{"formula": "Ba3V4O9", "sg": "C2", "xc": "PBE+U", "unit cell volume [Å³]": 435.5, "number of atoms in the cell": 32}
{"formula": "In5Al3N4As4", "sg": "R3m", "xc": "PBEsol", "unit-cell volume (hexagonal axes) [Å³]": 925.7, "number of atoms in the cell": 48}
{"formula": "intermetallic CuZnBi", "sg": "F-43m", "xc": "PET-OMat-S (machine-learned potential)", "unit cell volume (Z = 4) [Å³]": 250.8}
{"formula": "vanadium nickel gallium carbide (V4NiGaC2)", "sg": "P-6m2", "xc": "r2SCAN+rVV10", "volume of the unit cell (Z = 1) [Å³]": 89.40, "volume per atom [Å³]": 11.17}
{"formula": "rock-salt ScN", "xc": "r2SCAN", "unit cell volume (Z = 4) [Å³]": 91.72}
{"formula": "hexagonal MnAs", "xc": "r2SCAN", "cell volume (Z = 2) [Å³]": 69.44}
{"formula": "ordered ReSi0.5Ge0.5", "sg": "P2_1", "xc": "SevenNet-0 (machine-learned potential)", "cell volume V [Å³]": 115.7, "number of atoms in the cell": 8, "volume per atom [Å³]": 14.46}
{"formula": "sodium lithium tin arsenide (NaLiSnAs2)", "sg": "C2/m", "xc": "r2SCAN+rVV10", "conventional cell volume (20 atoms) [Å³]": 493.8, "volume per atom [Å³]": 24.69}
{"formula": "intermetallic CoPtNiAl", "sg": "R3m", "xc": "MACE-MPA-0 (machine-learned potential)", "volume of the unit cell (hexagonal axes, 12 atoms) [Å³]": 158.3, "volume per atom [Å³]": 13.19}
{"formula": "BaAgTeF", "sg": "P4/nmm", "xc": "r2SCAN+rVV10", "conventional cell volume [Å³]": 195.8, "number of formula units Z": 2}
{"formula": "In2Te3", "sg": "Cmc21", "xc": "r2SCAN+D3(BJ)", "cell volume [Å³]": 681.3, "number of formula units Z": 4}
{"formula": "scandium oxide (Sc3O)", "sg": "P6_3/mcm", "xc": "HSE06", "unit cell volume [Å³]": 146.3, "number of atoms in the cell": 8}
{"formula": "LiCoMnF6", "sg": "P42nm", "xc": "r2SCAN+U", "volume of the unit cell [Å³]": 202.3, "number of formula units Z": 2}
{"formula": "ordered GaTe0.5Se0.25S0.25", "sg": "R3m", "xc": "LDA", "unit cell volume (hexagonal axes) [Å³]": 605.3, "number of atoms in the cell": 24, "volume per atom [Å³]": 25.22}
{"formula": "CsCl-type BaTe", "xc": "vdW-DF3-opt2", "unit cell volume (2 atoms) [Å³]": 74.05}
{"formula": "palladium copper germanide (Pd5Cu2Ge)", "sg": "Pbam", "xc": "r2SCAN", "conventional cell volume [Å³]": 224.3, "number of formula units Z": 2, "volume per atom [Å³]": 14.02}